Computed values

LAK predicts that MgLiP [No. 62] has a conventional cell volume (Z = 4) of 215.4 Å³ and a volume per atom of 17.95 Å³.
HSE06 hybrid DFT gives PbMgSnSe3 [C2] a cell volume of 310.9 Å³ and a number of formula units Z of 2.